At the DFT-PBEsol level, BaSrY₂O₅ (P1) shows a volume of the unit cell (Z = 1) of 147.8 Å³.
According to DFT-HSE06, Mg₃CuO₄ (Pm-3m) has a volume of the conventional unit cell of 73.96 Å³ and a number of atoms in the cell of 8.
According to DFT-r2SCAN, TaReO6 (R-3) has a unit-cell volume (hexagonal axes, 24 atoms) of 318.2 Å³ and a volume per atom of 13.26 Å³.
At the DFT-PBE level, fluorite-type CoSi₂ (Fm-3m) shows a unit cell volume (12 atoms) of 154.0 Å³ and a volume per atom of 12.83 Å³.
According to DFT-r2SCAN, hcp Pt (P63/mmc) has a cell volume V (2 atoms) of 30.82 Å³.
At the DFT-r2SCAN level, zinc blende AlP shows a unit-cell volume of 163.9 Å³ and a number of formula units Z of 4.
According to rev-vdW-DF2, Ga₂B₂N₃P (Pmm2) has a unit cell volume of 109.2 Å³ and a number of atoms in the cell of 8.
At the DFT-r2SCAN level, Ta₅Si₃C (P6₃/mcm) shows a cell volume of 260.1 Å³ and a number of atoms in the cell of 18.
According to PBE+U, SrNdNiO₄ (Cmcm) has a unit cell volume of 364.3 Å³ and a number of atoms in the cell of 28.
At the DFT (LDA) level, LiBaBi (P6₃/mmc) shows a volume of the conventional unit cell (Z = 2) of 186.9 Å³.
According to DFT-r2SCAN, Ti₅Sb (Cmmm) has a cell volume V of 212.6 Å³, a number of atoms in the cell of 12 and a volume per atom of 17.72 Å³.
According to DFT-PBEsol, CuAl₅Se₈ (F-43m) has a volume of the unit cell (56 atoms) of 1157 Å³.
According to DFT-r2SCAN, MgSc₂GeO₆ (R3) has a cell volume (hexagonal axes) of 317.7 Å³ and a number of atoms in the cell of 30.
According to DFT-PBE, galena (PbS) (Fm-3m) has a conventional cell volume of 219.4 Å³ and a number of atoms in the cell of 8.
According to DFT-HSE06, CaWO₄ (P2/c) has a cell volume of 156.2 Å³ and a number of formula units Z of 2.
According to r2SCAN+rVV10, Tl2SbSe3 (C2/m) has a cell volume V (Z = 4) of 669.8 Å³.
At the MACE-MPA-0 (machine-learned potential) level, W₂Mo (P-3m1) shows a conventional cell volume (Z = 1) of 47.78 Å³.
At the SCAN+rVV10 level, C18H10Cl2N2O4 (P21/c) shows a unit-cell volume of 690.2 Å³, a number of atoms in the cell of 72 and a volume per atom of 9.586 Å³.
According to r2SCAN+rVV10, ZrTaMo2S8 (Pmm2) has a conventional cell volume of 233.8 Å³ and a number of formula units Z of 1.
At the DFT-r2SCAN level, HgCd(SeCN)₄ (I-4) shows a unit-cell volume of 642.6 Å³ and a number of formula units Z of 2.
At the vdW-DF2 level, Al₃GaN₂As₂ (Amm2) shows a cell volume V (16 atoms) of 276.0 Å³.
According to DFT-PBEsol, Zr2HgAl (P4/mmm) has a volume of the unit cell (Z = 1) of 78.31 Å³.
At the GFN1-xTB (tight binding) level, HfTi₃O₈ (C2/m) shows a cell volume of 232.6 Å³ and a number of formula units Z of 2.
According to DFT-PBE, Cd₂ZnSe₃ (P3m1) has a cell volume of 166.1 Å³, a number of atoms in the cell of 6 and a volume per atom of 27.69 Å³.